First-principles data

AsGe₂P₃Zn₂ [C2, #5] by HSE06 with spin-orbit coupling where it matters, averaged at 300 K, over all directions → mean hole mass in HSE06 0.41 mₑ
pyrochlore Dy₂Ge₂O₇ by HSE06 with spin-orbit coupling where it matters, averaged at 300 K (remark: without spin-orbit coupling) → mean hole mass in HSE06 2.33 mₑ
CaAl2Si2-type As₂BaCd₂ [P3̄m1, #164] by HSE06 with spin-orbit coupling where it matters, averaged at 300 K, over all directions → mean hole mass in HSE06 0.33 mₑ
barium silver tin sulfide (BaAg₂SnS₄) [I222, #23] by HSE06 with spin-orbit coupling where it matters, averaged at 300 K, over all directions → mean hole mass in HSE06 0.46 mₑ